Calculated properties

AgInSn (space group C2/m, No. 12) by PET-OMat-S (machine-learned potential) (remark: doubtful: it relaxed to a cell whose proportions differ from the given one's by over 8%) -> volume of the unit cell 308.1 Å³, number of atoms in the cell 12
Pd5PtCu2 (space group P4/nmm) by DFT (r2SCAN) -> volume of the unit cell (16 atoms) 227.4 Å³
ZrGaMg₂ (space group I4/mmm, No. 139) by PET-OMAD-S (machine-learned potential) -> volume of the unit cell (8 atoms) 160.6 Å³
stephanite (Ag₅SbS₄) by DFT (r2SCAN) -> volume of the unit cell (40 atoms) 848.8 Å³
Ga₃P₂As (space group Imm2, No. 44) by PET-MAD-S 1.6 (machine-learned potential) -> volume of the unit cell 252.6 Å³, number of formula units Z 2
MgBC (space group P6₃/mmc, No. 194) by DFT (r2SCAN) -> volume of the unit cell (6 atoms) 51.96 Å³
TlLuO₂Cl₂ (space group P2₁/m, No. 11) by r2SCAN+rVV10 -> volume of the unit cell 248.6 Å³, number of formula units Z 2
Ba₂TeBr₂ (space group R3̄m, No. 166) by HSE06+D3(BJ) -> volume of the unit cell (hexagonal axes, 15 atoms) 598.5 Å³
HfIr₃ (space group P6₃/mmc, No. 194) by DFT-PBE -> volume of the unit cell (16 atoms) 250.4 Å³
In (space group I4/mmm, No. 139) by PET-MAD-S 1.6 (machine-learned potential) -> volume of the unit cell 52.03 Å³, number of atoms in the cell 2
RuNi (space group C2/m, No. 12) by PET-OMat-S (machine-learned potential) -> volume of the unit cell 98.80 Å³, number of atoms in the cell 8, volume per atom 12.35 Å³
ordered Mg₀.₅Cd₀.₅Te (space group P4̄m2, No. 115) by PBEsol+D3(BJ) -> volume of the unit cell (4 atoms) 129.4 Å³
ordered SrNi₂Mg₀.₅Zn₂.₅ (space group Cmmm, No. 65) by r2SCAN-L -> volume of the unit cell (24 atoms) 410.4 Å³
SrIrTeO₆ (space group P312, No. 149) by DFT (r2SCAN) -> volume of the unit cell 128.4 Å³, number of atoms in the cell 9
LiGaTe2 (space group P3m1) by r2SCAN+rVV10 -> volume of the unit cell (Z = 1) 115.1 Å³
LiB₂F₇ (space group P1̄, No. 2) by DFT (r2SCAN) -> volume of the unit cell (Z = 1) 119.8 Å³
Ba₂As (space group I4/mmm, No. 139) by r2SCAN+rVV10 -> volume of the unit cell (12 atoms) 444.7 Å³
Fe₃PtPdNi₇ (space group Pmm2, No. 25) by DFT (r2SCAN) -> volume of the unit cell (Z = 1) 140.9 Å³
TaNbNF₇ (space group Ima2, No. 46) by r2SCAN+D4 -> volume of the unit cell (Z = 4) 588.4 Å³
alpha-MoSi2 (space group I4/mmm) by DFT-PBEsol -> volume of the unit cell 79.68 Å³, number of atoms in the cell 6
double perovskite Ba₂NaOsO₆ by DFT (r2SCAN) -> volume of the unit cell (40 atoms) 567.3 Å³
HfV₅ (space group Cmmm, No. 65) by DFT-PBEsol -> volume of the unit cell 172.0 Å³, number of formula units Z 2
EuSi₇N₁₀ (space group Pc, No. 7) by DFT (r2SCAN) -> volume of the unit cell (36 atoms) 424.8 Å³
Y₅Ga₃ (space group C2/c, No. 15) by DFT (r2SCAN) -> volume of the unit cell (32 atoms) 839.4 Å³